Calculated properties

At the r2SCAN+rVV10 level, F6SrU (P4_2/m, No. 84) shows a total spin moment per formula unit of 0.00 μB.
At the r2SCAN+rVV10 level, Ga2IrNi (P2_1, No. 4) shows a total spin moment per formula unit of 0.00 μB.
At the r2SCAN+U level, BaO5Sr4 (R-3m, No. 166) shows a total spin moment per formula unit of 0.00 μB.
At the r2SCAN+rVV10 level, AsSTh (P4/nmm, No. 129) shows a total spin moment per formula unit of 0.00 μB.